DFT results

Mo4TiSe8Te2 (space group P3m1) by r²SCAN+rVV10 => volume of the conventional unit cell 326.7 Å³, number of atoms in the cell 15, volume per atom 21.78 Å³
Ti2AgCu (space group P4mm) by GGA-PBEsol => volume of the conventional unit cell (Z = 1) 60.33 Å³
NbF3 (niobium trifluoride) (space group I4/m) by r²SCAN => volume of the conventional unit cell (Z = 24) 1581 Å³, volume per atom 16.47 Å³
Na2MnF5 (space group P4/mcc) by r²SCAN+U => volume of the conventional unit cell (16 atoms) 247.4 Å³, volume per atom 15.46 Å³
α-tantalum by r²SCAN => volume of the conventional unit cell (2 atoms) 36.35 Å³
AlBNSb (space group P3m1) by vdW-DF3-opt2 => volume of the conventional unit cell (4 atoms) 58.52 Å³
Mn2(SO3)(OH)2 (space group Pnma) by r²SCAN+U => volume of the conventional unit cell 437.6 Å³, number of atoms in the cell 40, volume per atom 10.94 Å³
Ta2Te3 (space group C2/m) by vdW-DF3-opt2 => volume of the conventional unit cell 521.0 Å³, number of formula units Z 4, volume per atom 26.05 Å³
Cs2BaPbCl6 (space group P4/mmm) by MACE-MPA-0 (machine-learned potential) => volume of the conventional unit cell (10 atoms) 412.1 Å³, volume per atom 41.21 Å³
Ba2SrFeO6 (space group Fm-3m) by GGA-PBEsol => volume of the conventional unit cell (Z = 4) 585.0 Å³
Cs2ScInBr6 (space group R-3) by optPBE-vdW => volume of the conventional unit cell (hexagonal axes) 1163 Å³, number of formula units Z 3
Mg2CdZn2O5 (space group R3m) by GGA-PBEsol => volume of the conventional unit cell (hexagonal axes) 379.5 Å³, number of formula units Z 3, volume per atom 12.65 Å³
Rb3K2CuSb2 (space group R-3m) by r²SCAN+rVV10 => volume of the conventional unit cell (hexagonal axes, Z = 3) 880.1 Å³, volume per atom 36.67 Å³
Ni5PdB6 (space group Cm) by HSE => volume of the conventional unit cell 217.5 Å³, number of formula units Z 2
HgCd4SeTe4 (space group R3m) by LDA => volume of the conventional unit cell (hexagonal axes) 971.6 Å³, number of formula units Z 3, volume per atom 32.39 Å³
Cs2K2Cd4AsP3 (space group Cm) by r²SCAN+D3(BJ)-ATM => volume of the conventional unit cell 723.9 Å³, number of formula units Z 2
Mo7B2 (space group Pmmn) by r²SCAN => volume of the conventional unit cell 955.4 Å³, number of formula units Z 8
RbSrSiO3(OH) (space group P2_1) by r²SCAN => volume of the conventional unit cell (Z = 2) 230.7 Å³, volume per atom 14.42 Å³
K2IrF6 (potassium hexafluoroiridate(IV)) (space group P-3m1) by vdW-DF-cx => volume of the conventional unit cell (Z = 1) 133.7 Å³
CaMgS2 (space group R-3m) by GGA-PBEsol => volume of the conventional unit cell (hexagonal axes) 237.2 Å³, number of formula units Z 3
Sc3CoCu2 (space group P4/mmm) by PET-OMat-S (machine-learned potential) => volume of the conventional unit cell (Z = 1) 99.09 Å³, volume per atom 16.51 Å³
Ti2Fe2Rh2InAl (space group P-4m2) by r²SCAN => volume of the conventional unit cell (8 atoms) 110.3 Å³
Ce2BiN (space group P4/nmm) by r²SCAN+rVV10 => volume of the conventional unit cell (Z = 2) 206.7 Å³
ScW2B3 (space group Cmcm) by r²SCAN => volume of the conventional unit cell 259.2 Å³, number of atoms in the cell 24
BaCu2S2 (space group I4_1/amd) by r²SCAN => volume of the conventional unit cell (Z = 4) 499.8 Å³, volume per atom 24.99 Å³
Sn2Pb7Si (space group R3m) by GGA-PBE => volume of the conventional unit cell (hexagonal axes, Z = 3) 1196 Å³, volume per atom 39.88 Å³
Zr2Nb2VN5 (space group P3m1) by PET-OMAD-S (machine-learned potential) => volume of the conventional unit cell (Z = 1) 107.4 Å³, volume per atom 10.74 Å³
K2MgGeSe2S2 (space group C2) by r²SCAN => volume of the conventional unit cell 409.9 Å³, number of formula units Z 2
Ag2SnSTe2 (space group P3m1) by r²SCAN-L => volume of the conventional unit cell (6 atoms) 147.8 Å³
La2RhPt4Ga3 (space group P-4m2) by r²SCAN => volume of the conventional unit cell (Z = 1) 192.2 Å³, volume per atom 19.22 Å³
rock-salt TiN (space group Fm-3m) by r²SCAN => volume of the conventional unit cell (8 atoms) 76.19 Å³
Fe2Ru9Zn (space group P4/mmm) by PET-OMat-S (machine-learned potential) => volume of the conventional unit cell (Z = 1) 160.5 Å³